Computed values

* Au4O5W in I-4, temperature: 600, bands: hse06, carriers: holes, doping: 19: r2SCAN's bands fitted to HSE06's (with spin-orbit coupling) energy gap Eg of the band structure used, at the HSE06+SOC level 2.33 eV
* AsCsPb in P6_3mc: r2SCAN's bands fitted to HSE06's (with spin-orbit coupling) energy gap Eg of the band structure used, at the HSE06+SOC level 0.45 eV
* AlCuHg2Te4 in Pmn2_1, temperature: 300, bands: hse06, carriers: electrons, doping: 19: r2SCAN's bands fitted to HSE06's (with spin-orbit coupling) energy gap Eg of the band structure used, at the HSE06+SOC level 0.74 eV
* Ag2PdO2 in Immm: r2SCAN's bands fitted to HSE06's (with spin-orbit coupling) energy gap Eg of the band structure used, at the HSE06+SOC level 1.10 eV